{"compound": "orthorhombic AcAg2BS4", "space_group": "I222", "system": "-3.6% uniaxial strain along [100]", "method": "PET-OMat-S (machine-learned potential)", "volume per atom [Å^3/atom]": 20}